Crystal  Symmetry  Case  Method  Remark  E$_{form}$ [eV/atom]  measured
RbTaN2  I-42d  -  r2SCAN  -  -1.11  -
InSe (indium monoselenide)  P-6m2  -  HSE06+D3  -  -0.56  InSe (phase not stated): formation enthalpy -118 kJ/mol (powder, 298.15 K, uncertainty 13 kJ/mol, auxiliary data not documented, oxygen combustion calorimetry)
AgTaO3  R3c  -  vdW-DF-cx  -  -2.07  -
YTaAl  P4/nmm  -  MACE-MPA-0 (machine-learned potential)  -  -0.24  -
GdGaO$_{3}$ (gadolinium orthogallate)  R-3c  -  MACE-MPA-0 (machine-learned potential)  -  -2.77  -
C$_{22}$H$_{17}$N  C2  -  r2SCAN+rVV10  -  0.02  -
ScCrGe2  Pbam  -  r2SCAN  -  -0.51  -
Ba$_{4}$TiN$_{4}$  P-1  -  r2SCAN  -  -1.02  -
Sc$_{3}$Ru$_{2}$Al  P4/mmm  -  r2SCAN+SOC  -  -0.64  -
AgAuAl$_{2}$Te$_{4}$  I-4  -  r2SCAN+rVV10  -  -0.35  -
ScTiP  P4/nmm  -  MACE-MPA-0 (machine-learned potential)  -  -1.16  -
Gd$_{3}$InO$_{6}$  R-3  -  r2SCAN  -  -3.25  -
BeNi$_{7}$C$_{32}$O$_{32}$  R3  -  r2SCAN+rVV10  -  -0.61  -
Zr$_{2}$WZn  P4/mmm  -  r2SCAN  -  -0.08  -
RaSr$_{2}$Se$_{3}$  P-3m1  -  vdW-DF2  -  -2.15  -
AuCuAl$_{2}$Te$_{4}$  I-42m  -  PET-OMAD-S+D3(BJ) (machine-learned potential)  -  -0.13  -
Sc3CuAl3Sn2  P-62m  -  r2SCAN  -  -0.53  -
KZr$_{2}$Te$_{4}$  C2/m  -  r2SCAN+rVV10  -  -1.14  -
Sc$_{5}$Rh$_{4}$Si$_{10}$  P4/mbm  -  r2SCAN  -  -0.86  -
Sr2Au4Zn2Ga  I4/mmm  -  r2SCAN  -  -0.51  -
Hf4Zr3Ti3Rh2  R-3m  2 + 2 superlattice  SevenNet-0 (machine-learned potential)  -  -0.21  -
Sr$_{2}$CaInN$_{3}$  P4/mmm  -  HSE06  doubtful: it includes the strain energy of another functional's geometry  -0.37  -
Mn$_{2}$NiCu$_{5}$  P4/mmm  -  r2SCAN  -  -0.04  -
Pb2Zn2BiSbF2  P4mm  -  MS0  -  -0.75  -